Simulation summary

Q: What does rVV10 give for OsOI2 (Immm)?
A: The cell volume V is 201.7 Å³, the number of formula units Z is 2 and the volume per atom is 25.21 Å³.

Task: estimate the PBE result for Pb2SeTe (R-3m).
Answer: cell volume V (hexagonal axes) 395.7 Å³, number of atoms in the cell 12 and volume per atom 32.97 Å³

Task: estimate the r2SCAN result for AuGe (P63/mmc).
Answer: cell volume V 78.56 Å³ and number of atoms in the cell 4

Q: What does HSE06 give for AlInSe2 (I-42d)?
A: The cell volume V (16 atoms) is 450.4 Å³ and the volume per atom is 28.15 Å³.

Task: estimate the rVV10 result for SnTiS2Te2 (P3m1).
Answer: cell volume V 156.2 Å³, number of formula units Z 1 and volume per atom 26.03 Å³

Q: What does MACE-MPA-0 (machine-learned potential) give for Ti2UO6 (C2/m)?
A: The cell volume V is 229.6 Å³, the number of atoms in the cell is 18 and the volume per atom is 12.76 Å³.

Q: What does r²SCAN+D3(BJ)-ATM give for NbLi3O4 (Pmn21)?
A: The cell volume V is 175.3 Å³ and the number of atoms in the cell is 16.

Task: estimate the MACE-MPA-0 (machine-learned potential) result for Ge2ZrTiO6 (P4/mmm).
Answer: cell volume V 133.6 Å³, number of atoms in the cell 10 and volume per atom 13.36 Å³